Computed values

Hg2Ge2AsP3 [C2], interstitial Br / the study of a defect (r²SCAN, against HSE06's band edges) / defect formation energy E_f (E_F at midgap, most favorable chemical potentials) 3.03 eV / interstitial formation energy at mid-gap (elemental reference) 1.72 eV
SrCa₂O₃ [P3̄m1], Cl at an interstitial site / the study of a defect (r²SCAN, against HSE06's band edges) / defect formation energy E_f (E_F at midgap, most favorable chemical potentials) 5.20 eV / interstitial formation energy at mid-gap (elemental reference) 3.25 eV